## Mo6VW5 (No. 71)
DFT-r2SCAN results
remark: metallic, and in good metals electrons carry most of the heat
B/G ratio: 2.09
speed of longitudinal sound waves: 5.85 km/s
vt: 3.16 km/s
mean acoustic wave velocity: 3.53 km/s
θ_Debye: 421 K
glass limit of κ_lat: 1.1 W/m-K

## Sr3Ir4Ge4 (Immm)
DFT-r2SCAN results
density of states at the Fermi level: 0.41 per eV per atom